formula & symmetry & system & theory & remark & result & observed \\
\hline
Al3Ag8 & C2/m & - & r2SCAN & - & volume-normalised absorption cross-section of a small spherical particle in water over 400–700 nm 21 μm²/μm³; volume-normalised absorption cross-section of a small spherical particle in water over 700–1350 nm 2.5 μm²/μm³ & - \\
Ga2ZnCo9 & P4/mmm & at 8 GPa & r2SCAN & - & electronic density of states near the Fermi level (within about 0.4 eV) 0.925 states/eV per atom; spin polarization near the Fermi level -74.07 %; maximum atom-resolved spin moment 1.739 μ_B & - \\
Nb2RhO7 & P1 & - & r²SCAN+rVV10 & - & ρ_calc 5.81 g/cm³; energy above the convex hull of competing phases 87 meV per atom; atomization energy per atom 6.20 eV atom⁻¹ & - \\
aluminum fluoride (01-12) deposited on Ba2HfS4(001) & - & - & r²SCAN+rVV10 with HSE06 band edges & - & VBM of AlF3 relative to Ba2HfS4 -5.34 eV; CBM of AlF3 relative to Ba2HfS4 3.78 eV & - \\
amorphous Hf59Zr24Al17 oxide & - & - & r²SCAN+rVV10 & a learned potential made the glass & volumetric mass density 7.742 g/cm³; E-modulus 163.626 GPa; average cation coordination number 6.241; average nearest-neighbor bond length 2.077 Å; formation energy per atom (E_form) -3.640 eV atom⁻¹ & - \\
Ga2GeO5 & Cmcm & Fe on Ga's site & r²SCAN with HSE06 band edges & further charges may be stable & luminescence band width at 300 K for capture of an electron by the defect with charge +1 0.76 eV & - \\
Ga6ScAlO12 & R-3 & - & r2SCAN & doubtful & directionally averaged hole effective mass (harmonic mean) 2.327 m0 & - \\
Y2PdGa7 & P4mm & - & r2SCAN & - & energy width ΔE of the hyperbolic window 0.00 eV; ⟨ε_2^inter⟩ (800–2500 nm) 49 & - \\
CdBaPF & P4/nmm & - & r2SCAN & - & elastic stiffness C11 112 GPa; elastic stiffness C12 23.5 GPa; elastic stiffness C13 35.4 GPa; elastic stiffness C33 69.8 GPa; elastic stiffness C44 30.3 GPa; elastic stiffness C66 23.7 GPa & - \\
LiSi2N3 & Cmc21 & electrons & HSE06+SOC & - & maximum power factor per unit relaxation time (PF/τ) at 300 K 31 ×10¹⁰ W/(m K² s); maximum power factor per unit relaxation time (PF/τ) at 600 K 73 ×10¹⁰ W/(m K² s); maximum power factor per unit relaxation time (PF/τ) at 900 K 110 ×10¹⁰ W/(m K² s) & - \\
SnCaSr2Te4 & P2/m & - & r²SCAN+rVV10 & - & elastic stiffness C44 34.8 GPa; elastic stiffness C55 34.8 GPa; elastic stiffness C66 24.9 GPa; elastic stiffness C15 -13.0 GPa; elastic stiffness C25 13.3 GPa; elastic stiffness C35 0.3 GPa & - \\
BiLaBa2O6 & C2/m & - & r2SCAN & has imaginary modes & most negative phonon frequency -32 cm^-1; upper limit of the phonon spectrum 647 cm^-1 & - \\
La3Au3Sb4 & I-43d & (211) surface, ending in Au over 2 Sb, from the bulk band edges & HSE06 & - & VBM depth below vacuum 5.18 eV & - \\
NbLu2LiO6 & P21/c & +0.8% (010) biaxial strain & HSE06 & - & calculated E_g 5.23 eV & - \\
α-alumina & - & Ge substituting for Al neighboring an O vacancy & PBE0 & Ge_Al–v_O(-3) can rearrange into a lower defect; Ge_Al–v_O can rearrange into a lower defect; some electrons of Ge_Al(-3) may be the host's own & E_bind for Ge_Al^{3-} + V_O^{0} ⇌ (Ge_Al-V_O)^{3-} (positive means attraction) 3.35 eV & - \\
VTlFr2F6 & R-3m & - & r²SCAN+SOC & - & m_orb(V) for M ∥ c -0.030 μ_B; orbital contribution to the V magnetic moment with spins oriented along the a axis -0.039 μ_B & - \\
BaRuF5 & P212121 & - & r2SCAN & the magnetic order is undecided & net magnetization 0.14 μB/atom & - \\
AlRu6Hf5 & Immm & - & r2SCAN & - & number of electrons in occupied 5d states per Hf atom 2.8; Hf 5d-band center vs. E_F (occupied states) -2.77 eV; number of electrons in occupied 4d states per Ru atom 7.4; Ru 4d-band center vs. E_F (occupied states) -2.44 eV; number of electrons in occupied 3p states per Al atom 2.1; Al 3p-band center vs. E_F (occupied states) -3.30 eV & - \\
RhRuSr2Ge2 & P-4m2 & - & r2SCAN & - & E_form -0.65 eV atom⁻¹ & - \\
Ga4N2AsSb & P-4m2 & neutral Ga-on-As antisite defect, 32-atom supercell, elemental reference states & PBEsol & - & E_f 1.06 eV & - \\
V-phase AlSc2Si2 & - & (310) surface plane, top layer Si, then Sc & r2SCAN & - & outward relaxation of surface Si atoms relative to the slab center 0.01 Å & - \\
LaCuTeS & P21/c & (011) surface, ending in Cu over Te & r2SCAN & - & outward relaxation of surface Cu atoms relative to the slab center -1.27 Å & - \\
monazite-type calcium sulfate & - & - & r2SCAN & - & E above hull 14 meV per atom; atomization energy per atom 5.11 eV atom⁻¹; ρ_calc 3.17 g/cm³ & CaSO4 (Cmcm): cohesive energy = 2887.8 kJ/mol, or 4.9883 eV per atom (298 K, enthalpy of atomisation at 298.15 K); CaSO4 (anhydrite, Cmcm): density = 2.98 g/cm³ (from specific gravity) \\
InCu3Sc4 & R-3m & - & r2SCAN & - & unscreened plasma frequency 4.47 eV; square root of the mean-square Fermi velocity 4.44 ×10⁵ m/s; resistivity–mean free path product (ρλ) 11.3 ×10⁻¹⁶ Ω m²; smallest intraband plasma frequency 4.44 eV; maximum plasma frequency 4.49 eV; resistivity–mean free path product along the best axis 11.2 ×10⁻¹⁶ Ω m² & - \\
La2GeNbN5 & Cmc21 & - & r2SCAN & has imaginary modes; without LO-TO splitting & top zone-centre optical mode 788 cm^-1 & - \\
Sr9Co2Mn5O21 & C2/c & - & r²SCAN+U & - & splitting between the top valence band and the next same-spin band 0.00 eV & - \\
C17H15NO4 & P1 & - & r²SCAN+D3(BJ) & - & E_form -0.16 eV atom⁻¹ & - \\
FrHS2O6F2 & C2/c & - & r2SCAN & - & E above hull 0.0 meV per atom; ρ_calc 3.50 g/cm³; formation energy per atom including spin-orbit coupling -1.686 eV atom⁻¹ & - \\
Ga4Ag4Mg & C2/m & - & r2SCAN & - & magnesium electric field gradient (V_zz) 0.85 ×10²¹ V/m²; quadrupole asymmetry parameter for magnesium 0.05; magnitude of the Mg quadrupole coupling constant 4.09 MHz; highest-frequency Mg NQR line 1.23 MHz & - \\
La4As2TeS & Imma & - & r²SCAN+rVV10 & - & interband imaginary permittivity ε″ at 0.5 eV 8.0; interband imaginary permittivity ε″ at 0.75 eV 3.6; interband imaginary permittivity ε″ at 1 eV 1.6; interband imaginary permittivity ε″ at 1.25 eV 0.81; interband imaginary permittivity ε″ at 1.5 eV 0.56; interband imaginary permittivity ε″ at 2 eV 1.5 & - \\
I-42d SiO2(110) on I-42d CuInS2(101) & - & - & r²SCAN+rVV10 & - & minimum atom–atom distance between film and substrate 2.01 Å & - \\
InCuSn2 & P4/mmm & with the lattice vectors of Ag2CuIn & r2SCAN & doubtful & Fermi-surface average of v_F 11.81 10⁵ m/s & - \\